DFT results

1. TiFeSi (Pnma): r²SCAN FM stabilisation energy against the most favourable competing order 22.6 meV per magnetic atom